First-principles data

Crystal; Symmetry; System; Functional; Remark; Result
MnNb2Se4; C2/m, #12; -; HSE; -; calculated band gap 0.0 eV
Ho2Cu(SO4)2(TeO3)2; P-1, #2; -; r²SCAN; 4f levels left out; calculated band gap 1.7 eV
PI3; P-31m, #162; -; r²SCAN+rVV10; -; CBM effective mass 0.84 m_0
RbLiGeF6; P312; -; SOGGA11; -; CBM effective mass 0.70 m_0
CoGaTeO6; P4_2nm, #102; -; r²SCAN+U; -; "O c-axis RMS displacement at 298 K 0.057 angstrom; rms displacement of O perpendicular to c at 298 K 0.071 angstrom"
Ni2Ag2Zn; I4/mmm, #139; -; PET-OMat-S (machine-learned potential); -; lowest zone-center optical phonon frequency (negative if imaginary) 90.81 cm-1
Ir5Co; P4/mmm, #123; -; DFT-LDA; -; magnetic moment per atom 0.2 Bohr magnetons per atom
BiOsWO7; P2_1, #4; -; HSE; -; heat of formation -1.3 eV/atom
Sb2Se3; C2/m; N on Se's site, site 4i at 0.12 0 0.96, in the growth that favours it most; r²SCAN+rVV10 with HSE06 band edges; -; E_form (EF at midgap) 2.46 eV
stannite Cu2HgSnSe4; I-42m, #121; substitutional titanium on the copper site (Ti_Cu), 1 out of 8; GGA-PBEsol; -; substitutional energy -0.4 eV
Sn2S3Te; C2/m, #12; -; r²SCAN+D3(BJ); -; "volumetric mass density 4.818 g cm⁻³; avg. NN distance rNN 2.607 angstrom; b-axis lattice constant 3.794 angstrom; unit-cell edge length c 12.94 angstrom; angle between the a and c axes of the conventional cell 126.3 degrees; mean Te–neighbor distance (3 nearest neighbors) 2.880 angstrom"
La2CuSn; P2_1/m, #11; -; r²SCAN; -; "mean net atomic charge of La from Bader analysis 1.24 e; mean net atomic charge of Cu from Bader analysis -0.99 e; mean net atomic charge of Sn from Bader analysis -1.48 e"
Mn2Pd3Au2; C2/m, #12; -; r²SCAN + SOC; -; "magnetic anisotropy constant K 0.19 MJ/m³; magnetocrystalline energy 0.066 meV per magnetic atom"
Fe3PdNi6; P21/m; -; HSE; -; magnetic moment per atom 1.5 Bohr magnetons per atom
YGaTe2; R-3m, #166; -; r²SCAN+rVV10; -; electronic density of states N(EF) with SO coupling 0.017 per eV per atom
Zr2N2S; P-3m1; -; r²SCAN; -; frequency of the highest polar LO mode 690 cm-1
V5O12; C2; -; r²SCAN+U; -; "slope of Eg versus pressure 1.6 meV/GPa; calculated bandgap volume deformation potential αV -0.15 eV; calculated rate of change of the minimum vertical gap with the natural logarithm of volume -0.17 eV; log-log slope of magnetic moment versus volume 1.15; bulk modulus −V(∂P/∂V) 89.6 GPa"
Th(SeO3)2; P21/c; -; r²SCAN; -; εs 11
Sc3GeN; Cmcm, #63; -; r²SCAN; -; "plasma energy ħω_p 3.4 eV; root-mean-square Fermi velocity 0.38 ×10⁶ m/s; logarithmic average phonon frequency ω_log 22 meV; Allen–Dynes root-mean-square phonon frequency ω2 28 meV; λ⟨ω²⟩ 240 meV²; median phonon energy weighted by α²F(ω)/ω 23 meV"
ScHfGe; P4/nmm, #129; -; r²SCAN; -; "real dielectric function ε1(633 nm) 10; imaginary part of the dielectric function at 633 nm 20"
Ru9Zn7Sb8; Fm-3m, #225; -; mBEEF; doubtful: it includes the strain energy of another functional's geometry; heat of formation -0.3 eV/atom
Y2Al2Sn; Cmmm, #65; -; r²SCAN; -; "ε2^inter(3 eV) 18; ε2^inter(5 eV) 7.7"
GaSb/Al0.3125In0.6875As heterojunction grown on InAs(001); -; -; HSE06 + SOC; -; "conduction band step from the first layer to the second layer -0.514 eV; valence band step from the second layer to the first layer 0.652 eV; calculated band gap of the first layer 0.610 eV; calculated band gap of the second layer 0.749 eV"
VMoB3; Cmcm; -; r²SCAN; -; "stiffness coefficient c11 508 GPa; stiffness coefficient c12 193 GPa; stiffness coefficient c13 175 GPa; stiffness coefficient c22 611 GPa; stiffness coefficient c23 137 GPa; stiffness coefficient c33 651 GPa"